First-principles data

## C5H12Cl2N4OZn (P-1)
r2SCAN+rVV10 shifted to the HSE06 gap results
refractive index at 589 nm (at 25° from a): 1.57
refractive index at 589 nm (at 37° from c): 1.72
refractive index at 589 nm (at 32° from b): 1.74

## Sr3Ga2P4 (C2/c), interstitial P
hybrid DFT (HSE06) results
transition level above valence band (+1/0): 0.56 eV
transition level below conduction band (+1/0): 1.22 eV
transition level above valence band (0/-1): 0.69 eV
transition level below conduction band (0/-1): 1.08 eV

## CeUPu2N4 (P2/m)
DFT (r2SCAN) results
net moment: 1.2 μB/atom

## FeTiTe2 (Pmna)
r2SCAN+rVV10 results
states at the Fermi level per eV per atom of its element (Fe 3d): 0.36
states at the Fermi level per eV per atom of its element (Ti 3d): 0.55
states at the Fermi level per eV per atom of its element (Te 5s): 0.003
states at the Fermi level per eV per atom of its element (Te 5p): 0.11

## ZnInGaTe4 (I-4)
HSE06+SOC results
undoped Seebeck coefficient with scattering by density of states (900 K): -244 μV/K

## C11H12O5S (P-1)
r2SCAN+rVV10 results
energy above hull: 195 meV/atom
cohesive energy: 4.87 eV/atom
density: 1.59 g/cm³

## InGa7O12 (P-1), O vacancy, site 2i at 0.06 0.27 0.04
r2SCAN with HSE06 band edges results
remark: further charges may be stable
emission width at 300 K (hole capture at charge 0): 0.62 eV

## LiTiF5 (C2/c), Pm-on-Li substitution (Pm(Li)), in the growth that favours it most
r2SCAN with HSE06 band edges results
remark: further charges may be stable
formation energy with Fermi level in mid gap: -2.61 eV